First-principles data

[strained cells' levels (r²SCAN, without spin-orbit coupling)] CaIn₂P₂ (P6₃/mmc): CBM deformation potential E_def = 3.0 eV
[strained cells' levels (r²SCAN, without spin-orbit coupling)] FeSbSe (P2₁/c): CBM deformation potential E_def = 2.0 eV
[strained cells' levels (r²SCAN, without spin-orbit coupling)] defect chalcopyrite HgIn₂Te₄: CBM deformation potential E_def = 3.7 eV
[strained cells' levels (r²SCAN, without spin-orbit coupling)] rock-salt LaP (Fm-3m), temperature: 900, bands: hse06, carriers: electrons, doping: 19: CBM deformation potential E_def = 5.3 eV
[strained cells' levels (r²SCAN, without spin-orbit coupling)] Tl₂Cu₂ZrTe₄ (C222): CBM deformation potential E_def = 1.5 eV